{"compound": "TiNbNi₁₄", "space_group": "P4/mmm", "method": "r2SCAN with spin–orbit coupling", "magnetic polarization J (spin only) [T]": 0.36}
{"compound": "MgCr₂O₂(PO₄)₂", "space_group": "P1", "method": "r2SCAN with spin–orbit coupling", "magnetic polarization J (spin only) [T]": 0.28}
{"compound": "Zr₃VFe₄", "space_group": "P4/mmm", "method": "r2SCAN with spin–orbit coupling", "magnetic polarization J (spin only) [T]": 0.29}
{"compound": "VNi₁₂Al₃", "space_group": "P4/mmm", "method": "r2SCAN with spin–orbit coupling", "magnetic polarization J (spin only) [T]": 0.12}
{"compound": "Fe₆Ga₂C", "space_group": "P4/mmm", "method": "r2SCAN with spin–orbit coupling", "magnetic polarization J (spin only) [T]": 0.62}
{"compound": "Mn5Si3-type pentavanadium trisilicide", "method": "r2SCAN with spin–orbit coupling", "magnetic polarization J (spin only) [T]": 0.21}
{"compound": "MoFe₁₄Ge", "space_group": "Cmmm", "method": "r2SCAN with spin–orbit coupling", "magnetic polarization J (spin only) [T]": 2.12}
{"compound": "MgV4O8", "space_group": "Pm", "method": "r2SCAN with spin–orbit coupling", "magnetic polarization J (spin only) [T]": 0.51}
{"compound": "MnNi₅", "space_group": "Amm2", "method": "r2SCAN with spin–orbit coupling", "magnetic polarization J (spin only) [T]": 1.24}
{"compound": "TiMnRhIr", "space_group": "F4̄3m", "method": "r2SCAN with spin–orbit coupling", "magnetic polarization J (spin only) [T]": 1.00}
{"compound": "Fe₅Co₂", "space_group": "I4/mmm", "method": "r2SCAN with spin–orbit coupling", "magnetic polarization J (spin only) [T]": 2.48}
{"compound": "TaMnFeCo", "space_group": "F4̄3m", "method": "r2SCAN with spin–orbit coupling", "magnetic polarization J (spin only) [T]": 1.14}
{"compound": "Mn₂Au₆Ga", "space_group": "P4₂/mnm", "method": "r2SCAN with spin–orbit coupling", "magnetic polarization J (spin only) [T]": 0.68}
{"compound": "TiCrB4", "space_group": "Immm", "method": "r2SCAN with spin–orbit coupling", "magnetic polarization J (spin only) [T]": 0.43}
{"compound": "L10 PdPt", "method": "r2SCAN with spin–orbit coupling", "magnetic polarization J (spin only) [T]": 0.27}
{"compound": "Ta₅CrFe₄", "space_group": "P4/mmm", "method": "r2SCAN with spin–orbit coupling", "magnetic polarization J (spin only) [T]": 0.26}